formula  space group  method  result
InGaS2  R3m  rev-vdW-DF2  volume of the unit cell (hexagonal axes) 290.1 Å³; number of formula units Z 3
molybdenum monophosphide (MoP)  P$\bar{6}$m2  DFT (PBE)  unit cell volume 29.06 Å³; number of atoms in the cell 2
PbZn2CdSe2Te2  Cm  HISS  cell volume (Z = 2) 469.0 Å³
TiAgZnIn  Cmm2  MACE-MPA-0 (machine-learned potential)  conventional cell volume 141.6 Å³; number of atoms in the cell 8
F$_{7}$NbSr  P2$_{1}$/m  DFT (r2SCAN)  cell volume (Z = 2) 235.4 Å³
AlGa  R$\bar{3}$m  PET-OMat-S (machine-learned potential)  unit cell volume (hexagonal axes) 105.3 Å³; number of atoms in the cell 6; volume per atom 17.55 Å³
Cd$_{3}$S$_{2}$Se  Imm2  DFT (r2SCAN)  cell volume (12 atoms) 318.7 Å³
C$_{15}$H$_{17}$Cl$_{2}$NO  Cc  r²SCAN+rVV10  unit cell volume (Z = 4) 1332 Å³
InVO4  Cmcm  DFT (PBEsol)  unit cell volume 326.4 Å³; number of atoms in the cell 24
WMn2B4  Immm  DFT (PBEsol)  volume of the unit cell 117.2 Å³; number of formula units Z 2
Cl$_{3}$H$_{3}$NP  P2$_{1}$/m  r²SCAN+D4  conventional cell volume 289.1 Å³; number of formula units Z 2
CuNiScZn  F$\bar{4}$3m  hybrid DFT (HSE06)  unit-cell volume (16 atoms) 228.6 Å³; volume per atom 14.29 Å³